r2SCAN meta-GGA predicts that HfMnAs2 (P-3m1) has a ħω_p (intraband, unscreened) of 3.32 eV, a lowest principal unscreened plasma frequency of 2.64 eV, a first (lowest) plasmon energy of 18.60 eV, a negative of the ratio of the real to the imaginary part of the permittivity at 633 nm of 0.07, a solar-weighted absorptance of an optically thick sample of 46 % and a visible light transmittance of a 10 nm film of 31 %.

r2SCAN with spin–orbit coupling predicts that Hf₂ZrPd₄Sb₄ (hafnium zirconium palladium antimonide) (I4̄2m, #121) (remark: The undoped crystal's own electrons and holes change the coefficient by 10 μV/K or more up to 10¹⁹ per cm³ at 900 K, and the second set's often at heavier doping and lower temperature too. Those values hang on the gap, and on giving electrons and holes the same relaxation time. HSE06 gives these bands a gap of 0.93 eV) has a thermoelectric power of the undoped crystal at 600 K of 46 μV K⁻¹ and a thermoelectric power of the undoped crystal at 900 K of 9 μV K⁻¹.

HSE06 hybrid DFT gives Al2 B2 Ca1 O7 (R3̄c, #167) a theoretical Eg^dir of 6.59 eV and a theoretical band-gap energy (incl. SOC) of 6.59 eV.

r2SCAN meta-GGA predicts that Ba1 Ga1 Ge1 H1 (P3m1, #156) (at T = 300 K) has a frequency below which phonons contribute 50% of κL of 62 cm^-1 and a frequency below which phonons contribute 90% of κL of 119 cm^-1.

HSE06 hybrid DFT gives RbYZnS₃ (rubidium yttrium zinc sulfide) (Cmcm, #63) a theoretical E_gap of 3.64 eV.

r2SCAN+rVV10 predicts that C₁₄H₁₆O₄S (P1̄, #2) has a hole effective mass at 9° from the normal to the bc plane of 5.9 mₑ and a hole mass mh at 2° off the b-axis of 17 mₑ.

HSE06 hybrid DFT gives Al1 P1 Se1 Zn1 (Pca2₁, #29) a theoretical E_gap of 3.14 eV.

r2SCAN meta-GGA gives O6 Rb1 Se2 Y1 (Pnma, #62) a theoretical E_gap of 4.77 eV.

r2SCAN meta-GGA gives the Cu-Ag-Zn compound CuAg₃Zn₁₂ (P4/mmm, #123) a density of states at the Fermi level of 0.25 per eV per atom.

r2SCAN+rVV10 gives HfRu(110) [Pm3̄m] on a SrAu₂O₄(112) [I4₁/a] substrate a shortest distance across the interface of 1.91 angstrom and an interface dipole of -2.06 eV.

HSE06 hybrid DFT predicts that the complex formed by substitutional Mg on the Ga site and substitutional Li on the Ga site in GaN (gallium nitride) has a net magnetic moment of the defect with charge -1 of 2 μ_B, a net magnetic moment of the defect with charge -2 of 1 μ_B and a net magnetic moment of the defect with charge -3 of 0 μ_B.

PET-OMat-S (machine-learned potential) gives Ag3 Cs2 Na1 Rb2 S4 (Fmm2, #42) a lowest optical-branch frequency at the BZ center (negative for an imaginary mode) of 30.73 cm^-1.

HSE06 hybrid DFT predicts that As1 Sc1 Te1 (P4/nmm, #129) has an average volume per atom of 22.0 A^3/atom.

r2SCAN meta-GGA predicts that C1 La1 Si2 V2 (P4/mmm, #123) (keeping the LaMo₂Si₂C lattice) has an average distance from each atom to its closest neighbor of 2.360 angstrom and a V-site bond length averaged over the 2 nearest neighbours of 2.118 angstrom.

r2SCAN meta-GGA predicts that Er2OsAl4Si2 (I4/mmm) has a ΔHf of -0.64 eV/atom.

r2SCAN+rVV10 predicts that Fr4 O5 Te1 (I4, #79) has an energy above the convex hull of 0.0 meV per atom, a mass density of 7.45 g/cm³ and a ΔHf (incl. SOC) of -1.544 eV/atom.

GGA-PBEsol gives τ-boride Co₂₀Al₃B₆ a current-weighted carrier mean free path ℓ (300 K) of 7.0 nm and a current spin polarization (majority spin positive) of 63 %.

GGA-PBEsol gives a (112̄0)-oriented surface of Ru-Ag-Cu compound RuAgCu₂ (P3m1, #156) (4.0-Å-thick slab) an electronic DOS in a window of about ±0.2 eV centered on the Fermi energy of 0.742 states/eV per atom, a spin polarization around the Fermi energy of 8.65 % and a highest spin magnetic moment among all atomic sites of 0.860 μ_B.

r2SCAN meta-GGA predicts that Mo₃N₄ (molybdenum nitride) (R3̄m, #166) has a mass density of 8.38 g/cm³, a decomposition energy ΔEd (compound minus competing phases) of 108 meV per atom, a crystal binding energy relative to isolated atoms of 5.60 eV/atom and a density of states at the Fermi energy of 0.24 per eV per atom.

r2SCAN meta-GGA predicts that NaCm₃SiS₇ (P6₃, #173) has a mean Na Bader volume of 7.5 Å3, a mean Bader volume per curium atom of 19.5 Å3, a mean Si Bader volume of 5.4 Å3 and a mean S Bader volume of 26.5 Å3.

phonons alone in r2SCAN, at 300 K gives the Zr-Al compound Zr₃Al (I4/mmm, #139) an electronic mean free path ℓ at T = 300 K from r²SCAN, with any spin–orbit coupling correction included of 2.7 nm and an intrinsic (phonon-limited) resistivity ρe-ph at T = 300 K (r²SCAN plus SOC correction, if any) of 52.38 micro-ohm cm.

DSH gives K₄PdPtS₄ (potassium palladium platinum sulfide) (Cm, #8) a theoretical E_gap of 3.01 eV.

HSE06 hybrid DFT gives a (100)-oriented surface of orthorhombic BeSiN₂ (10.0-Å-thick slab) a theoretical E_gap of 3.79 eV.

HSE06 hybrid DFT gives a neutral As vacancy (next to 2 Ga and 2 In) in In3Ga5P5As3 (Pmm2) (32-atom cell) a theoretical energy gap between occupied and unoccupied states of 0.000 eV.